DFT results

RbTlWS₄ [No. 11] | r²SCAN+rVV10 | volume of the conventional unit cell (Z = 2) 414.0 Å³
CoSn [No. 63] | PBEsol | volume of the conventional unit cell 131.6 Å³ | number of formula units Z 4 | volume per atom 16.45 Å³
Al2PAs [P-4m2] | GFN1-xTB (tight binding) | volume of the conventional unit cell 85.79 Å³ | number of formula units Z 1 | volume per atom 21.45 Å³
CoPd₂Ni [No. 156] | EAM (force field) | volume of the conventional unit cell 52.66 Å³ | number of atoms in the cell 4
Ti₂NbSnS₈ [No. 10] | BEEF-vdW | volume of the conventional unit cell (Z = 1) 267.7 Å³
NaBeSb [No. 194] | MACE-MPA-0 (machine-learned potential) | volume of the conventional unit cell 141.4 Å³ | number of atoms in the cell 6
In₅BN₃P₃ [No. 8] | MACE-MPA-0 (machine-learned potential) | volume of the conventional unit cell (24 atoms) 440.6 Å³
TaNb₂CN₂ [No. 156] | PET-OMat-S (machine-learned potential) | volume of the conventional unit cell (Z = 1) 67.57 Å³ | volume per atom 11.26 Å³
Al₂BAs₃ [No. 156] | PBEsol+D3 | volume of the conventional unit cell 117.3 Å³ | number of formula units Z 1
BaInSi₂Ge [No. 44] | r²SCAN | volume of the conventional unit cell (Z = 2) 246.9 Å³
MgHfO₃ [No. 161] | HSE06 | volume of the conventional unit cell (hexagonal axes, Z = 6) 341.1 Å³ | volume per atom 11.37 Å³
La3Zn4Sn2 [C2/m] | PBEsol | volume of the conventional unit cell 435.8 Å³ | number of formula units Z 2
GeSi₃O₈ [No. 10] | PET-OMat-S (machine-learned potential) | volume of the conventional unit cell 101.4 Å³ | number of formula units Z 1
ScMg2 [Cmcm] | r²SCAN | volume of the conventional unit cell 278.5 Å³ | number of formula units Z 4 | volume per atom 23.21 Å³
CdIn₂GeSbAs₃ [No. 8] | PBEsol | volume of the conventional unit cell 448.5 Å³ | number of formula units Z 2
ZrWO₄ [No. 14] | SCAN | volume of the conventional unit cell (24 atoms) 279.6 Å³
RbAlP2 [P212121] | r²SCAN | volume of the conventional unit cell (16 atoms) 421.4 Å³
rhombohedral YOF | r²SCAN | volume of the conventional unit cell (hexagonal axes, Z = 6) 236.0 Å³ | volume per atom 13.11 Å³
InAl2Sb3 [P3m1] | LDA | volume of the conventional unit cell 137.7 Å³ | number of atoms in the cell 6 | volume per atom 22.95 Å³
CoNbCl₆ [No. 146] | r²SCAN+U | volume of the conventional unit cell (hexagonal axes) 612.0 Å³ | number of atoms in the cell 24
WMo₂GeSi₅ [No. 8] | r²SCAN | volume of the conventional unit cell 246.1 Å³ | number of formula units Z 2
δ-YH₂ [No. 225] | MACE-MPA-0 (a learned potential that was trained on PBE), at its own relaxed structure and not DFT's | volume of the conventional unit cell (12 atoms) 142.3 Å³
La₂PdPtGa₄Al₈ [No. 139] | HSE06 | volume of the conventional unit cell (32 atoms) 605.0 Å³ | volume per atom 18.91 Å³
PtCoSi [No. 129] | r²SCAN | volume of the conventional unit cell 75.39 Å³ | number of atoms in the cell 6 | volume per atom 12.57 Å³
La2NiRuO6 [R-3] | r²SCAN | volume of the conventional unit cell (hexagonal axes, 30 atoms) 364.5 Å³ | volume per atom 12.15 Å³
InGa₂AlSb₄ [No. 160] | LAK | volume of the conventional unit cell (hexagonal axes) 778.6 Å³ | number of formula units Z 3
Ba₃SiO₅ [No. 140] | PBEsol | volume of the conventional unit cell 584.6 Å³ | number of formula units Z 4
NaSiH3 [R3m] | PBE | volume of the conventional unit cell (hexagonal axes, Z = 3) 277.3 Å³
NiPd₂Sn₄ [No. 12] | r²SCAN | volume of the conventional unit cell (14 atoms) 282.9 Å³
Mn2CoAl [F-43m] | N12 (remark: doubtful) | volume of the conventional unit cell 177.7 Å³ | number of atoms in the cell 16
Hf₄Ni₄BiSb₃ [No. 42] | r²SCAN+D3(BJ) | volume of the conventional unit cell (Z = 4) 996.3 Å³ | volume per atom 20.76 Å³
Ba₈NiCu₂ [No. 12] | r²SCAN+rVV10 | volume of the conventional unit cell 1057 Å³ | number of formula units Z 2